{"formula": "GaCr3S6", "sg": "P3m1", "xc": "r2SCAN", "magnetic moment per atom [μ_B/atom]": 0.15}
{"formula": "TaCrB4", "sg": "Immm", "xc": "r2SCAN", "magnetic moment per atom [μ_B/atom]": 0.00}
{"formula": "orthorhombic Ni8Pd6PtFe", "sg": "Cmmm", "xc": "SOGGA", "magnetic moment per atom [μ_B/atom]": 0.69}
{"formula": "MnPd4", "sg": "P-1", "case": "+1% uniaxial strain along [010], other dimensions held", "xc": "PBEsol", "magnetic moment per atom [μ_B/atom]": 0.00}
{"formula": "orthorhombic InMgBa2", "sg": "Imm2", "xc": "r2SCAN", "magnetic moment per atom [μ_B/atom]": 0.03}
{"formula": "CsCl-type PdMn", "case": "(110) in-plane biaxial strain of -1%", "xc": "LDA", "remark": "not the ground state", "magnetic moment per atom [μ_B/atom]": 2.12}
{"formula": "Ca7Ni12MnO32", "sg": "Cm", "xc": "HSE06", "remark": "the magnetic order is undecided", "magnetic moment per atom [μ_B/atom]": 0.10}
{"formula": "tetragonal TcTe2O6", "sg": "I4cm", "xc": "r2SCAN", "magnetic moment per atom [μ_B/atom]": 0.00}
{"formula": "tetragonal Ir2NpSi2", "sg": "P4/nmm", "case": "+2.25% strain along the [001] axis, no transverse cell relaxation", "xc": "HSE06", "remark": "not the ground state", "magnetic moment per atom [μ_B/atom]": 0.79}
{"formula": "monoclinic Al2KSbO6", "sg": "Cm", "xc": "r2SCAN+rVV10", "magnetic moment per atom [μ_B/atom]": 0.00}
{"formula": "orthorhombic PdK2F5", "sg": "Cmcm", "xc": "r2SCAN+rVV10", "magnetic moment per atom [μ_B/atom]": 0.00}
{"formula": "Co6PtGe4", "sg": "P3m1", "case": "+3% biaxial strain in the (0001) plane, other dimensions held", "xc": "LDA", "magnetic moment per atom [μ_B/atom]": 0.30}
{"formula": "monoclinic Nb2MnO6", "sg": "C2/m", "xc": "r2SCAN+U", "magnetic moment per atom [μ_B/atom]": 0.00}
{"formula": "monoclinic V2NaBr6", "sg": "C2/m", "xc": "r2SCAN+U+rVV10", "magnetic moment per atom [μ_B/atom]": 0.56}
{"formula": "monoclinic NpAg3Li2S6", "sg": "C2/m", "xc": "r2SCAN", "magnetic moment per atom [μ_B/atom]": 0.00}
{"formula": "trigonal CaTl2Te2", "sg": "P-3m1", "xc": "r2SCAN+rVV10", "magnetic moment per atom [μ_B/atom]": 0.00}
{"formula": "tetragonal Sc5NaN5", "sg": "P4/mmm", "xc": "r2SCAN", "remark": "the magnetic order is undecided", "magnetic moment per atom [μ_B/atom]": 0.07}
{"formula": "L12 Cu3Au", "sg": "Pm-3m", "xc": "r2SCAN", "magnetic moment per atom [μ_B/atom]": 0.00}
{"formula": "tetragonal Cu2PtPd9", "sg": "P4/mmm", "xc": "r2SCAN", "magnetic moment per atom [μ_B/atom]": 0.15}
{"formula": "LaBiCrO6", "sg": "Cc", "xc": "r2SCAN+U", "magnetic moment per atom [μ_B/atom]": 0.00}
{"formula": "RuCo2NiSi2", "sg": "P3m1", "xc": "GAM", "magnetic moment per atom [μ_B/atom]": 0.22}
{"formula": "magnetite (Fe3O4)", "sg": "Fd-3m", "xc": "r2SCAN0", "magnetic moment per atom [μ_B/atom]": 0.57, "experiment": "saturation moment per atom = 0.586 μB (magnetite, 0 K)"}
{"formula": "Mg6Se5S", "sg": "C2/m", "xc": "HSE06", "magnetic moment per atom [μ_B/atom]": 0.00}
{"formula": "hexagonal TaZn3La3SrBa4O15", "sg": "P6_3mc", "xc": "r2SCAN", "magnetic moment per atom [μ_B/atom]": 0.00}
{"formula": "rhombohedral Fe8ScY3", "sg": "R3m", "xc": "r2SCAN", "magnetic moment per atom [μ_B/atom]": 1.22}
{"formula": "Mg4SiAs", "sg": "Cmmm", "xc": "r2SCAN", "magnetic moment per atom [μ_B/atom]": 0.00}
{"formula": "FeB-type HfB", "sg": "Pnma", "xc": "r2SCAN", "magnetic moment per atom [μ_B/atom]": 0.00}
{"formula": "Fe5Ni6Al", "sg": "Immm", "xc": "PBEsol", "magnetic moment per atom [μ_B/atom]": 1.29}
{"formula": "tetragonal V2SiO5", "sg": "I4_1/amd", "case": "uniaxially strained by -1.5% along [001]", "xc": "r2SCAN", "magnetic moment per atom [μ_B/atom]": 0.50}
{"formula": "rhombohedral In2MnPbI6", "sg": "R3", "xc": "r2SCAN+U+rVV10", "magnetic moment per atom [μ_B/atom]": 0.00}
{"formula": "orthorhombic AlYS3", "sg": "Pnma", "xc": "r2SCAN", "magnetic moment per atom [μ_B/atom]": 0.00}
{"formula": "tetragonal Ce2Se2BrCl", "sg": "P-4m2", "xc": "OFR2", "magnetic moment per atom [μ_B/atom]": 0.33}